Formula	Space group	Functional	Result
MoW₃Ge₄Si₄	#107	PET-OMat-S (machine-learned potential)	volume of the unit cell 348.3 Å³; number of formula units Z 2
GdPuO₄	#141	r2SCAN	volume of the unit cell (24 atoms) 307.0 Å³; volume per atom 12.79 Å³
HfSi₂O₆	#21	PET-MAD-S 1.6+D3(BJ) (machine-learned potential)	volume of the unit cell (Z = 2) 301.4 Å³; volume per atom 16.75 Å³
Sc₄InAlN₆	#12	r2SCAN+D3(BJ)+SOC	volume of the unit cell (24 atoms) 263.2 Å³; volume per atom 10.97 Å³
C15 LaRh2	Fd-3m	r2SCAN	volume of the unit cell 447.8 Å³; number of formula units Z 8; volume per atom 18.66 Å³
ordered GeS₀.₅Se₀.₅	#11	rev-vdW-DF2	volume of the unit cell (8 atoms) 178.2 Å³
Fe₂PtPd	#123	PBE	volume of the unit cell (4 atoms) 55.67 Å³
LaYO₃	#164	r2SCAN	volume of the unit cell 149.7 Å³; number of formula units Z 2